Computed values

According to HSEsol+SOC, KAgO2 (C2/c, monoclinic) has a unit-cell volume (16 atoms) of 307.5 Å³ and a volume per atom of 19.22 Å³.

At the r2SCAN level, SnTiO3 (I4/m) shows a volume of the unit cell of 575.5 Å³ and a number of atoms in the cell of 40.

At the r2SCAN level, YOs2SiC (Cmcm, orthorhombic) shows a unit cell volume (20 atoms) of 303.0 Å³ and a volume per atom of 15.15 Å³.

At the LDA level, LiPtIn2 (Fm-3m, cubic) shows a unit cell volume of 266.8 Å³, a number of formula units Z of 4 and a volume per atom of 16.67 Å³.